DFT results

| Crystal | Space group | Functional | Result |
|---|---|---|---|
| Ir1 Si1 Te3 | R-3 | r2SCAN+rVV10 | unit cell volume (hexagonal axes, Z = 6) 798.9 Å³ |
| Au1 Cd1 S2 Tl1 | P2/c | DFT-r2SCAN | unit cell volume 260.9 Å³; number of formula units Z 2; volume per atom 26.09 Å³ |
| In4S3Se3 | P2/m | r2SCAN+rVV10 | unit cell volume (10 atoms) 243.1 Å³ |
| Zr2SiN3Cl3 | P31m | r2SCAN+rVV10 | unit cell volume (Z = 1) 151.7 Å³ |
| Hg1 O1 Sc3 | Pm-3m | r2SCAN+rVV10 | unit cell volume 84.15 Å³; number of atoms in the cell 5; volume per atom 16.83 Å³ |
| 1T-titanium diselenide | - | rev-vdW-DF2 | unit cell volume 64.35 Å³; number of atoms in the cell 3 |
| platinum digermanide | Pnnm | DFT-PBEsol | unit cell volume (Z = 2) 104.7 Å³ |
| Os1 Pt1 Sc2 | Fm-3m | DFT-r2SCAN | unit cell volume (16 atoms) 269.9 Å³ |
| Ti2GeSi3 | Pmmn | DFT-r2SCAN | unit cell volume 175.8 Å³; number of atoms in the cell 12; volume per atom 14.65 Å³ |
| Al2 Au1 Ga1 Y3 Zn2 | Amm2 | DFT-r2SCAN | unit cell volume (18 atoms) 363.1 Å³ |
| As2 Mg1 Sn2 | R-3m | DFT-PBEsol | unit cell volume (hexagonal axes, 15 atoms) 354.1 Å³ |
| sperrylite (platinum diarsenide) | - | DFT-PBEsol | unit cell volume 214.5 Å³; number of atoms in the cell 12 |